First-principles data

| formula | space group | functional | remark | MgInCl3–MgInBr3 mixing energy (Pm-3m endmembers as reference) [meV per atom] |
|---|---|---|---|---|
| In2Mg2BrCl5 | I4/mmm, tetragonal | DFT (r2SCAN) | doubtful: the cell and its end members may not have kept one structure | 1.725 |